Computed values

| crystal | space group | case | method | remark | result |
|---|---|---|---|---|---|
| triclinic Gd2Mg2O5 | P-1, No. 2 | - | DFT-r2SCAN | - | calculated density 6.20 g/cc; atomization energy per atom 6.06 eV/atom |
| rhombohedral AlSn2NbO6 | R3, No. 146 | - | DFT-r2SCAN | - | calculated density 4.66 g/cc; atomization energy per atom 5.72 eV/atom |
| Ni8OSe15 | P1 | - | DFT-r2SCAN | - | calculated density 6.36 g/cc; energy relative to the most stable decomposition products 64 meV per atom; atomization energy per atom 3.57 eV/atom |
| HfTiLi2 | P4mm | - | DFT-r2SCAN | - | calculated density 5.026 g/cc; average nearest-neighbor distance 2.929 Å; cell parameter a 3.010 Å; c-axis length 8.764 Å; mean distance between the Li site and its first-shell neighbors 3.158 Å |
| LiIn3GaP3TeS | P2 | - | r²SCAN+rVV10 | - | calculated density 4.51 g/cc; energy relative to the most stable decomposition products 22 meV per atom; atomization energy per atom 3.48 eV/atom |
| a-Si-Al-O-N (cation ratio Si:Al = 61:39, N/(N+O) = 0.28) | - | - | a learned potential | - | mass density (ρ) 2.700 g/cc; atomic number density ρ_0 80.624 atoms/nm³; mean cationic coordination number 4.101 |
| monoclinic KCuTe2 | P2_1/c, No. 14 | - | DFT-r2SCAN | - | calculated density 4.48 g/cc; energy relative to the most stable decomposition products 59 meV per atom; atomization energy per atom 2.85 eV/atom |
| tetragonal KCu4Bi3 | P4/mmm, No. 123 | - | DFT-r2SCAN | - | calculated density 8.348 g/cc; average nearest-neighbor distance 2.799 Å; cell parameter a 3.703 Å; c-axis length 13.35 Å; mean Cu-site bond distance (CN = 9) 2.799 Å |
| tetragonal ZrRh2Li | P4/mmm, No. 123 | - | DFT-r2SCAN | - | calculated density 8.441 g/cc; average nearest-neighbor distance 2.703 Å; cell parameter a 4.165 Å; c-axis length 3.446 Å; mean Li-site bond distance (CN = 12) 2.784 Å |
| huntite-type yttrium gallium borate | R32, No. 155 | - | DFT-r2SCAN | - | calculated density 4.61 g/cc; energy relative to the most stable decomposition products 4 meV per atom; atomization energy per atom 6.14 eV/atom |
| orthorhombic KGeON | Pca2_1, No. 29 | - | DFT-r2SCAN | - | calculated density 3.87 g/cc; energy relative to the most stable decomposition products -66 meV per atom; atomization energy per atom 4.23 eV/atom |
| hexagonal Zr3Ti3Ga2Si | P-62m, No. 189 | - | DFT-r2SCAN | - | calculated density 5.91 g/cc |
| rhombohedral Mg2MnTi3O8 | R-3m, No. 166 | - | DFT-r2SCAN | - | calculated density 4.07 g/cc; energy relative to the most stable decomposition products 33 meV per atom; atomization energy per atom 6.10 eV/atom; density of states at the Fermi level 0.21 per eV per atom |
| cubic CrMnFeGa | F-43m, No. 216 | - | DFT-r2SCAN | - | calculated density 7.54 g/cc |
| PrNi4Cd | F-43m | - | DFT-r2SCAN | - | calculated density 9.09 g/cc; energy relative to the most stable decomposition products 12 meV per atom; density of states at the Fermi level 0.46 per eV per atom |
| orthorhombic ordered GaTiTa0.5Nb0.5O6 | Cmm2, No. 35 | - | r²SCAN+rVV10 | - | calculated density 6.08 g/cc; energy relative to the most stable decomposition products 28 meV per atom; atomization energy per atom 6.48 eV/atom |
| TiP-type HfAs | - | spin-unpolarized | r²SCAN+rVV10 | - | calculated density 10.75 g/cc; atomization energy per atom 6.05 eV/atom; density of states at the Fermi level 0.282 per eV per atom |
| CsCl-type LuZn | - | - | DFT-r2SCAN | - | calculated density 9.57 g/cc; energy relative to the most stable decomposition products -64 meV per atom; atomization energy per atom 3.26 eV/atom; density of states at the Fermi level 0.63 per eV per atom |
| tetragonal ScCuIn2 | I4/mmm, No. 139 | - | DFT-r2SCAN | - | calculated density 7.24 g/cc; energy relative to the most stable decomposition products 11 meV per atom; atomization energy per atom 3.55 eV/atom; density of states at the Fermi level 0.29 per eV per atom |
| amorphous As27Ge19Te40Se14 | - | - | r²SCAN+rVV10 | a learned potential made the glass | mass density (ρ) 5.02 g/cc |
| amorphous In49W19Sn18Zn14 oxide | - | - | r²SCAN+rVV10 | a learned potential made the glass | mass density (ρ) 6.76 g/cc |
| a-As–Te–Se (8 at.% As, 28 at.% Te and 64 at.% Se) | - | - | r²SCAN+rVV10 | - | mass density (ρ) 4.762 g/cc; Young's modulus E 14.352 GPa; average number of nearest neighbors per atom 2.160; mean bond length 2.513 Å |
| Sr2MnO3 | Pnma | - | DFT-r2SCAN | - | calculated density 5.07 g/cc; energy relative to the most stable decomposition products 83 meV per atom; atomization energy per atom 5.14 eV/atom |
| orthorhombic BaNiTe3 | Cmcm, No. 63 | - | DFT-r2SCAN | - | calculated density 6.71 g/cc; energy relative to the most stable decomposition products 187 meV per atom; atomization energy per atom 3.50 eV/atom; density of states at the Fermi level 0.43 per eV per atom |
| Fe3Al2Si | P63/mmc | - | DFT-r2SCAN | - | calculated density 5.53 g/cc |
| tetragonal AuInSe2 | P4_2/m, No. 84 | - | DFT-r2SCAN | - | calculated density 6.02 g/cc; atomization energy per atom 3.16 eV/atom |
| LaZr35 | P6/mmm | - | DFT-r2SCAN | - | calculated density 6.55 g/cc; energy relative to the most stable decomposition products 32 meV per atom; atomization energy per atom 5.61 eV/atom; density of states at the Fermi level 0.85 per eV per atom |
| a-Si-Al-Ta-O-N (cation ratio Si:Al:Ta = 66:26:8, N/(N+O) = 0.35) | - | - | a learned potential | - | mass density (ρ) 3.222 g/cc; atomic number density ρ_0 78.532 atoms/nm³; mean cationic coordination number 4.128 |
| orthorhombic Pb2TeCl2 | Pnma, No. 62 | - | r²SCAN+rVV10 | - | calculated density 6.49 g/cc; energy relative to the most stable decomposition products 95 meV per atom; atomization energy per atom 3.25 eV/atom |
| a-ZrBaTiOx (Zr:Ba:Ti = 57:33:10) | - | - | r²SCAN+rVV10 | a learned potential made the glass | mass density (ρ) 5.14 g/cc |
| AgIn | Pm-3m | - | DFT-r2SCAN | - | calculated density 8.93 g/cc; energy relative to the most stable decomposition products 110 meV per atom; atomization energy per atom 2.59 eV/atom; density of states at the Fermi level 0.35 per eV per atom |
| thoreaulite (SnTa2O6) | - | - | r²SCAN+rVV10 | - | calculated density 8.31 g/cc; energy relative to the most stable decomposition products -31 meV per atom; atomization energy per atom 6.93 eV/atom |